Simulation summary

Crystal & Space group & Theory & Remark & Highest zone-center phonon frequency [cm-1] \\
\hline
Zr2Ir & I4/mcm, tetragonal & r2SCAN meta-GGA & has imaginary modes; without LO-TO splitting & 202 \\
YPd & Cmcm & r2SCAN meta-GGA & without LO-TO splitting & 169 \\